First-principles data

We ran r2SCAN+rVV10 on Li$_2$SrPuCl$_8$ (space group P2/m) and found that its DOS effective mass m$_d$* of the conduction band is 8.6 m_0, its effective density of states at the conduction band edge at 300 K is 6.4e+20 cm^-3, its energy separation to the next conduction band of the same spin is 0.00 eV, its opposite-spin CB edge relative to the overall CB minimum is 1.19 eV, its hole mass is 4.5 m_0 and its m$_{dh}$* is 3.9 m_0.

We ran DFT (r2SCAN) on Nd$_4$Si$_4$O$_5$N$_6$ (space group P2$_1$3) and found that its shear modulus of elasticity is 60 GPa and its E is 156 GPa.

When CaMnPd$_6$ (space group P4/mmm) is calculated with DFT (r2SCAN), the Bader volume averaged over Ca sites is 11.3 Å^3, the Bader volume averaged over Mn sites is 10.9 Å^3 and the Bader volume averaged over Pd sites is 17.6 Å^3.

When Fe$_{\mathrm{Ti}}$ in anatase TiO$_2$ (space group I4$_1$/amd) is calculated with hybrid DFT (HSE06), the ZPL of the conduction-band-to-defect transition (initial charge state 0) is 2.71 eV, the Franck-Condon shift d$_{FC}$ for capture of an electron by a center of charge 0 is 1.13 eV, the average phonon energy ⟨ħω⟩ for electron trapping at a defect of charge 0 is 78 meV, the HR factor S, lower limit (e⁻ capture, charge state 0) is 14.4, the configuration-coordinate crossing-point barrier for electron capture by the 0 charge state is 0.55 eV and the free-to-bound emission peak (radiative electron capture, initial q = 0) is 1.58 eV.

We ran r2SCAN+U+rVV10 shifted to the HSE06 gap on VOBr (space group Pmmn) and found that its E$_{onset}$ (direct absorption, α = 1/μm) is 3.15 eV, its calculated onset–gap separation (E$_{onset}$ − E$_{gap}$) is 0.34 eV, its E$_{onset}$ (direct absorption, α = 10/μm) is 3.32 eV, its 589 nm absorption coefficient due to k-conserving transitions is 0.00 per μm and its limiting efficiency of a 0.5-micrometre-thick solar cell based on the direct absorption spectrum is 2.9 %.

When Cl$_{\mathrm{O}}$ in Rh$_2$O$_3$ (space group Pbcn) (site 8d at 0.15 0.11 0.39) is calculated with DD-RSH-CAM, the ε(0/+1) − E$_v$ is 2.13 eV and the E$_c$ − ε(0/+1) is 0.42 eV.

When Na$_3$PdH$_4$ (space group Pmn2$_1$) is calculated with DFT (r2SCAN), the enthalpy of formation is -0.25 eV atom⁻¹.

When MgVO$_2$ (space group Fd$\bar{3}$m) is calculated with r2SCAN+U, the phonon cutoff frequency is 640 cm^-1, the frequency of the highest longitudinal optical (LO) mode at the Γ point is 640 cm^-1, the DOS-weighted average phonon frequency ω$_{av}$ is 374 cm^-1, the Debye characteristic temperature from the first moment of the phonon spectrum is 717 K, the max. phononic bandgap width is 0 cm^-1 and the ZPVE is 69.5 meV per atom.